Computed values

According to r2SCAN+SOC, tetragonal Co2HfGa in P4/mmm, #123 has an anisotropy constant K of 2.19 MJ/m³, an E_MAE of 0.37 meV per magnetic atom, a μ₀H_K of 25 T, a dimensionless magnetic hardness (κ) of 7.40, an upper limit of the energy product of 10 kJ/m³ and a magnetic polarization J (spin only) of 0.22 T. Measurements on Co2HfGa (Heusler) find a saturation moment per atom of 0.15 μB. According to r2SCAN meta-GGA, La2Rh3AuAs4 in P-4m2 has a 5d orbital population per La atom (occupied states) of 2.2, an occupied La 5d band centre relative to E_F of -2.83 eV, a 4f orbital population per La atom (occupied states) of 0.2, an occupied La 4f band centre relative to E_F of -1.88 eV, a 4d orbital population per Rh atom (occupied states) of 8.3 and an occupied Rh 4d band centre relative to E_F of -2.73 eV. At the r2SCAN+rVV10 level, orthorhombic C15H8F2O in Pmn21, #31 shows a 2p orbital population per C atom (occupied states) of 2.7, a barycentre of the filled part of the C 2p band referenced to the valence band edge E_v of -5.10 eV, a 1s orbital population per H atom (occupied states) of 0.7, a barycentre of the filled part of the H 1s band referenced to the valence band edge E_v of -6.20 eV, a 2p orbital population per O atom (occupied states) of 4.7 and a barycentre of the filled part of the O 2p band referenced to the valence band edge E_v of -3.08 eV. According to r2SCAN+U+rVV10, tetragonal Cs3Mn2Br7 in I4/mmm, #139 has a Néel temperature T_N of 42 K, a magnetic ordering temperature in the mean-field approximation of 86 K, a T_CW of -118 K, an energy width of the spin-wave spectrum of 8.8 meV and a maximum magnon velocity of 4.8 km s⁻¹. At the HSEsol level, cubic RuCu3Al8 in Pm-3m, #221 shows a density of states within about 0.4 eV of the Fermi energy of 0.347 states/eV per atom. According to r2SCAN meta-GGA, rhombohedral Sr4Ag2Ga in R-3m, #166 has a Sr 4d partial density of states at the Fermi level per eV per Sr atom of 0.55, an Ag 4d partial density of states at the Fermi level per eV per Ag atom of 0.036, a Ga 4s partial density of states at the Fermi level per eV per Ga atom of 0.020 and a Ga 4p partial density of states at the Fermi level per eV per Ga atom of 1.23. According to r2SCAN+SOC, hole-type charge carriers in rhombohedral Nb2Ru3Ge2 in R3m, #160 (remark: The undoped crystal's own electrons and holes change the coefficient by 10 μV/K or more up to 10¹⁸ per cm³ at 300 K, up to 10¹⁹ at 600 K and up to 10²⁰ at 900 K, and the second set's often at heavier doping and lower temperature too. Those values, of which some even have their sign reversed, hang on the gap, and on giving electrons and holes the same relaxation time. HSE06 gives these bands a gap of 0.69 eV) has a Seebeck coefficient at 300 K and a carrier concentration of 1e+18 cm⁻³ of 455 μV/K, a Seebeck coefficient at 300 K and a carrier concentration of 1e+19 cm⁻³ of 326 μV/K, a Seebeck coefficient at 300 K and a carrier concentration of 1e+20 cm⁻³ of 164 μV/K and a Seebeck coefficient at 300 K and a carrier concentration of 1e+21 cm⁻³ of 54 μV/K. According to r2SCAN+rVV10, P63/mmc Dy(0001) on Pnnm RuAs2(001) (remark: this method failed a lab check: work of separation) has an interfacial work of separation of 3.76 J m-2.